formula  space group  theory  result
rubidium strontium uranium selenide (RbSr2USe5)  Immm  r2SCAN+rVV10  electron mass (along a) 3.6 m_e; electron mass (along c) 5.3 m_e; electron mass (along b) 11 m_e
aluminum vanadium bromide (Al2VBr8)  C2/m  r2SCAN+U+rVV10  electron mass (at 21° from [101]) 6.2 m_e; electron mass (along b) 23 m_e